Calculated properties

Holes in 21R-SiC (space group R3m) was studied in HSE06 + SOC, where its (PF/τ)_max (300 K) equals 11 ×10¹⁰ W/(m K² s).